{"formula": "AuPt₂", "sg": "#164", "xc": "DFT-r2SCAN", "entropy at 298.15 K [J/(mol K)]": 132.69}
{"formula": "Ti2TlC", "sg": "P63/mmc", "xc": "DFT-r2SCAN", "energy above hull [meV/atom]": 0.0, "cohesive energy [eV/atom]": 5.45, "states at Fermi level [per eV per atom]": 0.28, "unenhanced Sommerfeld coefficient [mJ/(mol K²)]": 2.68, "density [g/cm³]": 8.49, "formation energy with spin-orbit coupling [eV/atom]": -0.707, "measured": "density = 8.63 g/cm³ (theoretical density from lattice parameters)"}
{"formula": "TaN (tantalum nitride)", "sg": "#189", "xc": "r²SCAN, harmonic", "vibrational entropy at 298 K by r2SCAN [J/(mol K)]": 36.0, "highest phonon at Γ without the LO shift by r2SCAN [cm⁻¹]": 696, "most imaginary phonon (negative, or 0 if there is none) by r2SCAN [cm⁻¹]": 0, "lowest optical phonon at Γ (negative if imaginary) by r2SCAN [cm⁻¹]": 149, "mean phonon frequency by r2SCAN [cm⁻¹]": 400, "zero-point energy by r2SCAN [meV per atom]": 74.4, "measured": "TaN (phase not stated): standard entropy = 42.677 J/(mol K) (298 K)"}
{"formula": "Fr₂TlAuCl₆", "sg": "#225", "xc": "r²SCAN+rVV10", "energy above hull [meV/atom]": 49, "states at Fermi level [per eV per atom]": 0.27, "unenhanced Sommerfeld coefficient [mJ/(mol K²)]": 6.5, "density [g/cm³]": 5.95, "formation energy with spin-orbit coupling [eV/atom]": -1.397}
{"formula": "tetragonal zirconia (ZrO2)", "case": "20 GPa", "xc": "DFT-r2SCAN", "lowest optical phonon at the zone centre (negative if imaginary) [cm⁻¹]": 168.6, "mean linear thermal expansion coefficient at 300 K [10⁻⁶/K]": 5.730, "thermal expansion coefficient across the c axis at 300 K [10⁻⁶/K]": 5.453, "thermal expansion coefficient along the c axis at 300 K [10⁻⁶/K]": 6.284, "mean Grüneisen parameter at 300 K": 1.718, "heat capacity at constant pressure at 300 K [J/(mol K)]": 53.85, "measured": "ZrO2 (tetragonal, P42/nmc) at ambient pressure: linear thermal expansion coefficient = 10 10⁻⁶/K (ceramic, yttria-stabilised (Y-TZP)), linear thermal expansion coefficient = 11.4 10⁻⁶/K (along c, yttria-stabilised), heat capacity = 51.6 J/(mol K) (ceramic, 298 K)"}
{"formula": "La₆Si₂C", "sg": "#14", "xc": "DFT-r2SCAN", "energy above hull [meV/atom]": 8, "cohesive energy [eV/atom]": 4.97, "states at Fermi level [per eV per atom]": 0.58, "unenhanced Sommerfeld coefficient [mJ/(mol K²)]": 12.33, "density [g/cm³]": 5.51}
{"formula": "NiAu₂Ga₂", "sg": "#156", "xc": "PBEsol+DMFT", "electronic heat capacity coefficient γ [mJ/(mol K²)]": 5.545}
{"formula": "Ge₃(PO₄)F₃", "sg": "#1", "xc": "DFT-r2SCAN", "isochoric heat capacity (50 K) [J/(mol K)]": 64, "isochoric heat capacity (100 K) [J/(mol K)]": 116, "isochoric heat capacity (200 K) [J/(mol K)]": 178, "isochoric heat capacity (298 K) [J/(mol K)]": 211, "isochoric heat capacity (600 K) [J/(mol K)]": 251, "isochoric heat capacity (1000 K) [J/(mol K)]": 265}
{"formula": "Sr2RhRuO6", "sg": "R-3", "xc": "DFT-r2SCAN", "vibrational entropy (50 K) [J/(mol K)]": 14, "vibrational entropy (100 K) [J/(mol K)]": 58, "vibrational entropy (200 K) [J/(mol K)]": 149, "vibrational entropy (298 K) [J/(mol K)]": 223, "vibrational entropy (600 K) [J/(mol K)]": 378, "vibrational entropy (1000 K) [J/(mol K)]": 501}
{"formula": "a-W₀.₅₅Si₀.₂₁P₀.₂₄", "xc": "DFT-r2SCAN", "remark": "a learned potential made the glass", "states at Fermi level [per eV per atom]": 0.46, "bare Sommerfeld coefficient [×10⁻⁴ k_B/K per atom]": 1.3}
{"formula": "Ni₃Ag", "sg": "#139", "xc": "PBEsol+DMFT", "electronic heat capacity coefficient γ [mJ/(mol K²)]": 71.92}
{"formula": "Pt₂Te₃Se", "sg": "#12", "xc": "r²SCAN+rVV10", "energy above hull [meV/atom]": 16, "cohesive energy [eV/atom]": 4.16, "states at Fermi level [per eV per atom]": 0.36, "unenhanced Sommerfeld coefficient [mJ/(mol K²)]": 5.16, "density [g/cm³]": 9.86, "formation energy with spin-orbit coupling [eV/atom]": -0.393}